At the PBEsol level, Pt8Zr4MgSc3 (space group Pm-3m) (wavelength: 633, thickness: 10) shows a smallest principal plasma frequency ħω_p of 5.59 eV, an intermediate-to-maximum principal plasma frequency ratio of 1, an optical reflectivity at a wavelength of 633 nm of 58 %, a plasmonic FOM (−Re ε/Im ε) at 633 nm of 0.62, a CIE 1976 lightness (L*) of 75 and an a* of 3.
According to PBE, rock-salt strontium telluride (space group Fm-3m) has an atomic volume of 38.0 Å^3/atom.
According to r2SCAN+rVV10 with independent particles and HSE06's gap, at long wavelengths, Si2P4O3F2 (space group C2) has a zero-frequency birefringence at the independent-particle level of 0.595 and a long-wavelength refractive index (IPA) of 2.23.
According to r2SCAN+U, layered lithium chromium oxide has an elastic shear modulus of 87 GPa and an elastic modulus of 216 GPa.
According to PBEsol, KSnAs (space group P63mc) has a formation energy per atom of -0.39 eV per atom.
At the PBE level, an O substitutional on N (O_N) (next to 3 Hf and 3 Zr) in Zr2Hf2CN3 (space group R-3m) (1 in 12) shows a density of states N(E) averaged over approximately EF ± 0.4 eV of 0.284 states/eV per atom.
At the LDA level, TcAs (space group Pnma) (compare: mixture) shows a DFT-LDA atomic volume of 14.71 Å^3/atom and an E_f (LDA) of -0.244 eV per atom.
At the r2SCAN+rVV10 level, Tl2Sr3H2 (space group I4/mmm) (wavelength: 633, thickness: 10) shows a CIE 1976 colour parameter b* of 17, a chroma of 19, an integrated solar absorptance A_sol of an optically flat surface of 39 %, a visible light transmittance of a film 10 nm thick of 48 %, a width of the photon-energy interval showing hyperbolic behaviour of 0.95 eV and a 633 nm reflectivity contrast between light polarizations of 0 points.